Simulation summary

Hg1 O4 Te1 in C2/c, monoclinic; HSE; calculated band gap 3.50 eV
Au3 K3 Sb2 in R-3m, rhombohedral; HSE; calculated band gap 1.47 eV
Bi4GeTe6S in P-3m1; r2SCAN + SOC (remark: The undoped crystal's own electrons and holes change the coefficient by 10 μV/K or more up to 10¹⁹ per cm³ at 300 K, up to 10²⁰ at 600 K and up to 10²⁰ at 900 K, and the second set's often at heavier doping and lower temperature too. Those values, of which some even have their sign reversed, hang on the gap, and on giving electrons and holes the same relaxation time. r2SCAN can close a real gap. HSE06 gives these bands a gap of 0.06 eV); undoped conductivity over relaxation time (300 K) 0.51 ×10¹⁸ per Ω m s; undoped conductivity over relaxation time (600 K) 1.7 ×10¹⁸ per Ω m s; undoped conductivity over relaxation time (900 K) 3.4 ×10¹⁸ per Ω m s
BiMgO3 in Pnma; r²SCAN (remark: has imaginary modes); most imaginary phonon frequency -462 cm-1
Y2(SO4)3 (yttrium sulfate) in Pbcn, orthorhombic; r²SCAN (remark: has imaginary modes); most imaginary phonon frequency -20 cm-1; highest phonon frequency 1274 cm-1
LaYS2 in P4/mmm; HISS; calculated band gap 0.00 eV
Ba2AuHfSe5 in Cmc21; r2SCAN+rVV10; mean Bader basin volume (Ba) 26.3 Å³; mean Bader basin volume (Au) 26.6 Å³; mean Bader basin volume (Hf) 13.7 Å³; mean Bader basin volume (Se) 31.7 Å³
Hf1 S3 Se3 Sn2 in R3, rhombohedral; r2SCAN+D3(BJ); volume 24.7 Å³/atom
ordered TiIn0.5Al0.5 in P4/mmm, tetragonal, +1.6% (100) biaxial strain; vdW-DF3-opt2; density of states within about 0.2 eV of the Fermi level 0.835 states/eV per atom; mean Fermi velocity 3.107 10⁵ m/s
Na6MgS4 in P63mc, N on S's site, site 2b at 1/3 2/3 0.06, in the growth that favours it most; r2SCAN with HSE06 band edges; formation energy with Fermi level at valence band top (charge +2) 0.73 eV; formation energy with Fermi level at valence band top (charge +1) 2.03 eV; formation energy with Fermi level at valence band top (charge 0) 3.07 eV; formation energy with Fermi level at valence band top (charge -1) 5.36 eV
Hg1 K1 Li1 Te2 in I-4m2, tetragonal; N12-SX; calculated band gap 1.36 eV
O6 Pb2 Ti1 V1 in I4mm, tetragonal; r2SCAN+U; electron mass (in the ab plane) 3.6 m_e; electron mass (along c) 31 m_e